Computed values

1. hexagonal RbAcTe₂ (P6₃/mmc): HSE06 conventional cell volume 351.5 Å³, number of formula units Z 2, volume per atom 43.94 Å³